Simulation summary

1. (001)-oriented Cu2MgS4Si surface (#121), top layer a half layer of Cu, then 2 S, from the bulk band edges: r2SCAN surface electron affinity 2.86 eV
2. Pd1−xRhx (x = 0.508) (#225), statistically disordered mixed crystal: r2SCAN mixing energy 78.9 meV/atom, interaction parameter 0.316 eV per shared site, net spin moment 0.46 μB/atom, density 12.09 g/cm³, volume above Vegard's law 0.3 %
3. Ba2S5Si (#8): PBEsol (remark: doubtful) mean electron mass 0.99 electron masses
4. AsNi2O6Zn (#1): r2SCAN+U shear modulus 74.6 GPa, Young's modulus 198 GPa, Poisson ratio 0.33, density 6.08 g/cm³, hydrostatic bulk modulus 187 GPa, universal anisotropy index 0.67
5. O3SiSr (#2), aluminum substituting for silicon (Al_Si), crystallographic site 2i, (x, y, z) = (0.04, 0.02, 0.7): r2SCAN with HSE06 band edges transition level above valence band (+1/0) 0.20 eV, transition level below conduction band (+1/0) 6.00 eV, transition level above valence band (0/-1) 1.29 eV, transition level below conduction band (0/-1) 4.90 eV
6. GaPd2Zr (#59): r2SCAN states at the Fermi level per eV per atom of its element (Pd 4d) 0.40, states at the Fermi level per eV per atom of its element (Zr 4d) 0.96, states at the Fermi level per eV per atom of its element (Ga 4s) 0.039, states at the Fermi level per eV per atom of its element (Ga 4p) 0.59
7. AsBaHZn (#156): r2SCAN nearest neighbours (Zn–H) 1.71 Å, nearest neighbours (Zn–As) 2.55 Å, nearest neighbours (Ba–H) 2.57 Å
8. MnPd9Sc2 (#123): r2SCAN net moment 0.00 μB per atom
9. MgTeO3·6H2O (#146): r2SCAN+rVV10 distance to the next valence band 0.46 eV
10. K3AlGa2O6 (C2/m): HSE06 calculated band gap 5.34 eV
11. BeCu2SiTe4 (#121): r2SCAN with independent particles and HSE06's gap spread of the onset of absorption between polarisations 0.26 eV, electronic permittivity by independent particles 9.67, limiting solar efficiency of a film 500 nm thick 20.5 %, absorption coefficient at 589 nm 10.25 per μm
12. Rh2AgZn3 (Cmmm): SevenNet-l3i5 (machine-learned potential) volume 14.5 Å³ per atom
13. In2Te (#12): HSE06 calculated band gap 0.00 eV
14. As2F12Sr (#122): r2SCAN (remark: without LO-TO splitting) top optical phonon 753 cm⁻¹
15. Li4SrP2 (R-3m), La on Sr's site, in the growth that favours it most: r2SCAN with HSE06 band edges formation energy with Fermi level in mid gap -0.34 eV
16. ZrO2 (Pca21), Mo on Zr's site, in the growth that favours it most: r2SCAN with HSE06 band edges formation energy with Fermi level at valence band top (charge -4) 20.01 eV
17. BiCl6CsIn2 (#146): r2SCAN shifted to the HSE06 gap+SOC onset of direct absorption at 1 per μm 2.77 eV, calculated onset above band gap 0.02 eV, onset of direct absorption at 10 per μm 3.84 eV, direct absorption at 589 nm 0.00 per μm, efficiency of an ideal solar cell 0.5 μm thick by direct absorption 6.6 %
18. CoNi2 (C2/m): r2SCAN+SOC spin magnetisation 1.19 T
19. InLaS3 (#62), fluorine substituting for sulfur (F_S), 4c position, (x, y, z) = (0.35, 0.25, 0.51): r2SCAN with HSE06 band edges transition level above valence band (+1/0) 1.78 eV, transition level below conduction band (+1/0) 0.01 eV
20. AsKLi2 (#166): PBEsol lowest optical phonon at the zone centre (negative if imaginary) 65.73 cm⁻¹, mean lattice thermal conductivity at 300 K 1.922 W/(m K), lattice thermal conductivity across the c axis at 300 K 2.454 W/(m K), lattice thermal conductivity along the c axis at 300 K 0.859 W/(m K), mean lattice thermal conductivity at 300 K with a single isotope of each element 1.954 W/(m K)
21. F5LiSn2 (#9): r2SCAN electron density of states mass 1.2 m_e, effective density of conduction states at 300 K 3.3e+19 per cm³, distance to the next conduction band 0.36 eV, hole mass 2.0 m_e, hole density of states mass 3.8 m_e, effective density of valence states at 300 K 1.9e+20 per cm³
22. MnO6Pt3 (#65): PBEsol (remark: not the ground state) volume 11.3 Å³ per atom
23. BaPdScSe3 (P21/m): r2SCAN+rVV10 calculated band gap 0.00 eV
24. P-4m2 AlInP2(100) [zincblende (110)]/R-3c GaF3(10-14) junction: r2SCAN+rVV10 work of separation 1.48 J/m², shortest distance across 1.77 Å, interface dipole -1.92 eV
25. Fm-3m Pt(111)/F-43m InP(110) junction, lattice match 4: r2SCAN+rVV10 (remark: this method failed a lab check: work of separation) work of separation 2.71 J/m²
26. Ir2MnTe6 (#12): HSE06 calculated band gap 0.00 eV
27. BaSbAs (P3m1): r2SCAN+SOC density of states within about 0.2 eV of the Fermi level 0.179 states/eV per atom, mean Fermi velocity 5.738 10⁵ m/s
28. Br6HoInSr (#163): r2SCAN+rVV10 nearest neighbours (Ho–Br) 2.78 Å, nearest neighbours (Sr–Br) 3.03 Å, nearest neighbours (In–Br) 3.25 Å
29. NiPdScZn (#216): r2SCAN elastic constant (C11) 139 GPa, elastic constant (C12) 134 GPa, elastic constant (C44) 57.0 GPa
30. Ag2CaS2 (#164), under 20 GPa: r2SCAN+rVV10 volume 16.9 Å³ per atom
31. La6CN3F2 (C2/m): r2SCAN elastic constant (C46) 15.1 GPa
32. (10-10)-oriented BaGa2Si2Sr surface (#164), top layer Ga (out of GaSi), then Si (out of GaSi) and BaSr: r2SCAN outer atoms move out from slab middle (Ga) 0.03 Å